Compound	Symmetry	Theory	Result
trigonal SnHgS<sub>2</sub>	P3m1, no. 156	DFT-PBEsol	lowest optical phonon at the zone centre (negative if imaginary) 18.89 cm⁻¹
YNi4Ga	Cmmm	DFT-PBEsol	lowest optical phonon at the zone centre (negative if imaginary) 110.2 cm⁻¹; electron-phonon coupling constant λ 0.165; electrons' mean free path at 300 K 11.94 nm